Computed values

At the r2SCAN meta-GGA level, InZr3F15 (space group R-3c) shows a ⟨V_Bader⟩(In) of 11.1 Å³, a ⟨V_Bader⟩(Zr) of 9.2 Å³ and a ⟨V_Bader⟩(F) of 13.1 Å³.